Simulation summary

[r2SCAN+rVV10] a-Si–C (46 at.% Si and 54 at.% C, mass density 2.598 g cm⁻³) (remark: a learned potential made the glass; the glass is under strong stress): harmonic heat capacity (100 K) = 0.167 J/(g K), harmonic heat capacity (150 K) = 0.344 J/(g K), harmonic heat capacity (200 K) = 0.514 J/(g K), harmonic heat capacity (250 K) = 0.658 J/(g K), harmonic heat capacity (300 K) = 0.774 J/(g K), harmonic heat capacity (400 K) = 0.936 J/(g K)
[r2SCAN+rVV10] amorphous zirconium barium oxynitride (Ba/(Zr+Ba) = 0.25, N/(N+O) = 0.13) (remark: a learned potential made the glass): harmonic heat capacity (100 K) = 0.179 J/(g K), harmonic heat capacity (150 K) = 0.263 J/(g K), harmonic heat capacity (200 K) = 0.326 J/(g K), harmonic heat capacity (250 K) = 0.371 J/(g K), harmonic heat capacity (300 K) = 0.403 J/(g K), harmonic heat capacity (400 K) = 0.443 J/(g K)
[r2SCAN+rVV10] a-Ga0.14Ge0.11S0.75 (remark: a learned potential made the glass): harmonic heat capacity (500 K) = 0.569 J/(g K), harmonic heat capacity (600 K) = 0.577 J/(g K)
[r2SCAN+rVV10] a-Sn0.15As0.5Te0.35 (remark: a learned potential made the glass): harmonic heat capacity (100 K) = 0.191 J/(g K), harmonic heat capacity (150 K) = 0.219 J/(g K), harmonic heat capacity (200 K) = 0.231 J/(g K), harmonic heat capacity (250 K) = 0.237 J/(g K), harmonic heat capacity (300 K) = 0.241 J/(g K), harmonic heat capacity (400 K) = 0.245 J/(g K)
[r2SCAN+rVV10] a-La0.85Ta0.09Hf0.06O1.62 (remark: a learned potential made the glass): harmonic heat capacity (100 K) = 0.164 J/(g K), harmonic heat capacity (150 K) = 0.229 J/(g K), harmonic heat capacity (200 K) = 0.273 J/(g K), harmonic heat capacity (250 K) = 0.302 J/(g K), harmonic heat capacity (300 K) = 0.321 J/(g K), harmonic heat capacity (400 K) = 0.344 J/(g K)
[r2SCAN+rVV10] a-Ga0.5Si0.3W0.2O1.95 (remark: a learned potential made the glass): harmonic heat capacity (500 K) = 0.557 J/(g K), harmonic heat capacity (600 K) = 0.584 J/(g K)
[r2SCAN+rVV10] a-Al0.64Y0.36O1.5 (remark: a learned potential made the glass): harmonic heat capacity (100 K) = 0.210 J/(g K), harmonic heat capacity (150 K) = 0.339 J/(g K), harmonic heat capacity (200 K) = 0.446 J/(g K), harmonic heat capacity (250 K) = 0.531 J/(g K), harmonic heat capacity (300 K) = 0.595 J/(g K), harmonic heat capacity (400 K) = 0.682 J/(g K)
[r2SCAN+rVV10] a-Ag0.15Si0.21Te0.56Se0.08 (remark: a learned potential made the glass): harmonic heat capacity (500 K) = 0.244 J/(g K), harmonic heat capacity (600 K) = 0.246 J/(g K)